According to PBE+D3(BJ), TaWS2Se2 (space group Pm, #6) has a volume of the unit cell of 115.7 Å³ and a number of atoms in the cell of 6. According to HSE, Pb2Cd2SSe3 (space group Cm, #8) has a volume of the unit cell of 405.4 Å³ and a number of formula units Z of 2.